Computed values

Formula	Space group	Case	Theory	Calculated direct gap E_g,dir [eV]
ordered Ge0.5Si0.5S2	I-4	-	HSE06	3.848
BiSO3F	P21/m	(001) facet, 12.9 Å film	HSE06	3.971